crystal	symmetry	functional	remark	result
rhombohedral Cs6WCl12	#148	r2SCAN+rVV10	-	energy above the convex hull 111 meV/atom; cohesive energy 3.30 eV atom⁻¹; calculated density 2.80 g/cm3; formation enthalpy with spin-orbit coupling -1.778 eV atom⁻¹
monoclinic GePO3F	#14	r2SCAN+rVV10	-	energy above the convex hull 0.0 meV/atom; cohesive energy 5.01 eV atom⁻¹; calculated density 3.35 g/cm3
monoclinic Rb3PrSm2Se6	#12	r2SCAN+rVV10	4f levels left out	energy above the convex hull 1 meV/atom; calculated density 5.10 g/cm3
monoclinic Sr2Sb2O2Te3	#12	r2SCAN+rVV10	-	energy above the convex hull 0.0 meV/atom; cohesive energy 4.05 eV atom⁻¹; calculated density 5.71 g/cm3; formation enthalpy with spin-orbit coupling -1.524 eV atom⁻¹
Cs5PuO6	C2/m	r²SCAN	-	energy above the convex hull 0.0 meV/atom; cohesive energy 4.02 eV atom⁻¹; calculated density 5.91 g/cm3; formation enthalpy with spin-orbit coupling -2.102 eV atom⁻¹
tetragonal Rb3AsCl7	#127	r2SCAN+rVV10	-	energy above the convex hull 51 meV/atom; cohesive energy 2.95 eV atom⁻¹; calculated density 2.99 g/cm3
rhombohedral Bi2TeS2	#166	r2SCAN+rVV10	-	energy above the convex hull 87 meV/atom; cohesive energy 3.06 eV atom⁻¹; calculated density 7.00 g/cm3; formation enthalpy with spin-orbit coupling -0.192 eV atom⁻¹
MgBe2Br6	C2/c	r2SCAN+rVV10	-	energy above the convex hull 48 meV/atom; cohesive energy 3.33 eV atom⁻¹; calculated density 3.59 g/cm3